Computed values

At the DFT-PBEsol level, CdAu₂SiSe₄ in Pmn2₁ shows a cell volume (16 atoms) of 390.6 Å³.